Simulation summary

compound; symmetry; theory; unit cell volume (Z = 4) [Å³]
CsSrZnCl5; C2/c, no. 15; r2SCAN+rVV10; 1055